DFT results

Calculations on RhGaSr3O6 in R-3c (for T = 300 K) with r2SCAN yield a median free path (heat carriers) of 20 nm, a median speed (heat carriers) of 3.2 km/s and a median lifetime (heat carriers) of 5.2 ps.

Calculations on RhReZr2 in P4/mmm (in the unit cell of Zr2FeRh) with r2SCAN yield a lowest optical phonon at the zone centre (negative if imaginary) of 128.6 cm⁻¹.